DFT results

1. V2MnGa in Ama2: DFT-r2SCAN unit cell volume 200.4 Å³, number of formula units Z 4
2. beta-HgS: PBE+D3(BJ) unit cell volume (8 atoms) 206.5 Å³
3. Mg2HgCdTe4 in P3m1: WC unit cell volume 270.8 Å³, number of formula units Z 1
4. triclinic strontium lanthanum chromium oxide (SrLaCr2O6) in P1, no. 1: r2SCAN+U unit cell volume (Z = 1) 114.3 Å³
5. tetragonal B4P2BiSb in P-4m2, no. 115: rev-vdW-DF2 unit cell volume 123.4 Å³, number of formula units Z 1
6. tetragonal tantalum niobium nitride (Ta5NbN6) in I4/mmm, no. 139: r2SCAN+SOC unit cell volume 303.1 Å³, number of atoms in the cell 24
7. monoclinic Mg2Ge3O8 in C2/m, no. 12: WC unit cell volume 275.4 Å³, number of formula units Z 2
8. Pt2LiAg3H4 in C2: PET-OMat-S (machine-learned potential) unit cell volume (Z = 2) 235.0 Å³
9. tetragonal intermetallic La4Ag3Sn in I4/mmm, no. 139: PET-OMat-S (machine-learned potential) unit cell volume 461.8 Å³, number of atoms in the cell 16
10. NiAs-type SnCu: DFT-PBEsol unit cell volume 73.26 Å³, number of atoms in the cell 4
11. hexagonal lanthanum thallium oxide (LaTlO3) in P6_3/mmc, no. 194: r2SCANh unit cell volume (Z = 2) 164.0 Å³
12. trigonal titanium tin tantalum selenide (TiSnTaSe6) in P3m1, no. 156: rVV10 unit cell volume (9 atoms) 217.7 Å³, volume per atom 24.19 Å³
13. monoclinic rubidium copper mercury chloride (Rb2Cu2HgCl6) in C2/m, no. 12: r2SCAN+rVV10 unit cell volume (22 atoms) 583.9 Å³
14. trigonal magnesium cadmium mercury selenide (Mg3Cd2HgSe6) in P3m1, no. 156: r2SCAN+SOC unit cell volume 331.7 Å³, number of formula units Z 1
15. GdIrGe2 in Immm: DFT-r2SCAN unit cell volume (Z = 8) 613.8 Å³
16. Hf3Zn2Al in P4/mmm: DFT-r2SCAN unit cell volume 107.9 Å³, number of formula units Z 1, volume per atom 17.98 Å³
17. tetragonal barium strontium titanium oxide (BaSrTi2O6) in I4mm, no. 107: PET-OMAD-S (machine-learned potential) unit cell volume 245.1 Å³, number of atoms in the cell 20
18. trigonal Li2PbMgAsPO8 in P3, no. 143: MACE-MPA-0 (machine-learned potential) unit cell volume (Z = 1) 164.6 Å³, volume per atom 11.76 Å³
19. rhombohedral intermetallic Y4AgHg2Ga in R-3m, no. 166: DFT-r2SCAN unit cell volume (hexagonal axes) 587.5 Å³, number of atoms in the cell 24
20. triclinic Sr2La2MgTi3O12 in P1, no. 1: DFT-HSE06 unit cell volume (Z = 1) 239.8 Å³, volume per atom 11.99 Å³
21. monoclinic strontium lead sulfide (Sr2PbS4) in P2_1/m, no. 11: DFT-r2SCAN unit cell volume 392.6 Å³, number of formula units Z 2
22. Sc4Pt2Zn5 in P2/m: DFT-r2SCAN unit cell volume 199.8 Å³, number of atoms in the cell 11
23. cubic Sr6SnSiO2 in Fm-3m, no. 225: optPBE-vdW unit cell volume 1073 Å³, number of formula units Z 4
24. monoclinic Y3Sb2Se in C2/m, no. 12: HSE12s unit cell volume 332.4 Å³, number of atoms in the cell 12